Calculated properties

When the fcc copper(111)/rhombohedral potassium lutetium sulfide (10-14) interface is calculated with r²SCAN+rVV10 (remark: this method failed a lab check: work of separation), the W_sep is 0.928 J m-2.
When melt-quenched amorphous HfO2-La2O3-SiO2 (21.2 mol% La2O3 and 10.9 mol% SiO2, balance HfO2) is calculated with r²SCAN+rVV10 (remark: a learned potential made the glass), the site-averaged Hf Born charge is 4.85 e, the site-averaged La Born charge is 4.20 e, the site-averaged O Born charge is -2.46 e and the site-averaged Si Born charge is 3.40 e.
When the 119Sn Mössbauer spectrum of Na2USnTe4 in P2/m is calculated with r²SCAN+rVV10, the chemical isomer shift of tin relative to SnO2 or CaSnO3 is 3.67 mm/s, the Mössbauer quadrupole splitting of tin is -0.19 mm/s, the principal component of the electric field gradient at the tin site is 2.25 ×10²¹ V/m² and the EFG asymmetry parameter η at the Sn site is 0.33.
When C9H8MgN2O6 in Cc, #9 is calculated with r²SCAN+rVV10, the average atomic basin volume of nitrogen from Bader analysis is 14.6 Å³, the average atomic basin volume of hydrogen from Bader analysis is 3.6 Å³, the average atomic basin volume of magnesium from Bader analysis is 4.7 Å³, the average atomic basin volume of carbon from Bader analysis is 8.5 Å³ and the average atomic basin volume of oxygen from Bader analysis is 16.9 Å³.